1. Sc12Co5Sn in No. 71: r2SCAN unit cell volume 700.9 Å³, number of formula units Z 2, volume per atom 19.47 Å³